First-principles data

Task: estimate the DFT (PBE) result for a sheet of WMoS2Se2 (+3.2% biaxial strain in its plane) (remark: without LO-TO splitting).
Answer: highest phonon wavenumber at q = 0 (without LO–TO splitting) 404 cm-1

Q: What does rSCAN give for simple cubic Bi?
A: The density of states within about 0.2 eV of the Fermi energy is 0.554 states/eV per atom and the avg. Fermi velocity vF is 17.05 10⁵ m/s.

Task: estimate the PET-MAD-S 1.6 (machine-learned potential) result for lonsdaleite (C) in P63/mmc.
Answer: lowest q = 0 optical phonon frequency ν_opt (minus sign if imaginary) 520.4 cm-1

Task: estimate the r2SCAN+rVV10 result for alpha-GeTe in R3m, rhombohedral.
Answer: magnetization M 0.0 Bohr magnetons per atom

Q: What does HSE06 hybrid DFT give for orthorhombic LiCrTcO4 in Cmc21, orthorhombic?
A: The mass per unit volume is 5.28 g cm⁻³.

Q: What does r2SCAN meta-GGA give for orthorhombic NaFeSiF7 in Imma, orthorhombic (element: Na)?
A: The avg. E_bind of Na in the lattice is 3.71 eV/atom, the average open-circuit voltage (OCV) for full sodium removal is 3.71 V, the relative volume increase over the lattice with all sodium extracted is 17.9 %, the decomposition energy after full sodium extraction (negative if stable) is 65 meV atom⁻¹ and the voltage averaged over the extraction of all sodium is 3.71 V.

Task: estimate the r2SCAN+U result for orthorhombic Sr2MnO2(BO3) in Ima2, orthorhombic.
Answer: max. AM spin splitting 0.10 eV, average altermagnetic (AM) splitting of opposite-spin bands 0.010 eV and E(lowest non-altermagnetic order) − E(lowest altermagnetic order) 0.0 meV per magnetic atom

Task: estimate the DFT-LDA result for trigonal Hf2TiSi3 in P-3m1, trigonal (remark: doubtful).
Answer: density of states within about 0.2 eV of the Fermi energy 0.182 states/eV per atom

Q: What does PET-OMAD, anharmonic (SCPH) (on a structure that the potential relaxed and DFT didn't) give for rhombohedral AgBiSe2 in R-3m, rhombohedral (temperature: 300)?
A: The lowest static phonon frequency in the supercell at room temperature (SCPH, machine-learned potential) is 17 cm-1, the static frequency of the softest cell-doubling mode at room temperature (SCPH, machine-learned potential) is 21 cm-1, the static SCPH frequency of the lowest zone-center optical mode (when polar) at room temperature using an MLIP is 64 cm-1, the σ^A(300 K) from SCPH using an ML potential is 0.39, the vibrational free energy F_vib at room temperature (SCPH, ML potential) is -71.1 meV atom⁻¹ and the onset temperature of phonon stability (SCPH, ML potential) is 0.0 K.

Q: What does DFT (PBEsol) give for chalcopyrite CuBS2?
A: The ΔHf is -0.4 eV/atom.

Task: estimate the DFT (PBEsol) result for triclinic Pb7Te6I2 in P-1, triclinic.
Answer: ΔHf -0.4 eV/atom

Task: estimate the r2SCAN meta-GGA result for orthorhombic Fe5B2 in Cmmm, orthorhombic.
Answer: maximum local moment m_max 2.84 μ_B, μ_0M_s 2.09 T, magnitude of the spin polarization at the Fermi level 9 % and energetic preference for ferromagnetism over the lowest-lying alternative ordering 32 meV per magnetic atom

Q: What does HSE06 hybrid DFT give for monoclinic RbPtSb in P21/c, monoclinic?
A: The calculated energy band gap is 0.0 eV.

Q: What does optB86b-vdW give for 2H-MoSe2 in P63/mmc?
A: The energy barrier for interlayer sliding is 2.80 meV/Å² and the interlayer slip barrier (harder-to-shear interface if there are two) is 2.80 meV/Å².

Task: estimate the PBE+D3(BJ) result for a sheet of Sb2SeTe2 in Pm (1 layer).
Answer: energy of cleavage 0.4 J m⁻²

Q: What does MACE-MPA-0 (machine-learned potential) give for a neutral O interstitial in Sc2O3 in R-3c (40-atom cell, O-rich)?
A: The defect formation enthalpy ΔHf is 1.2 eV.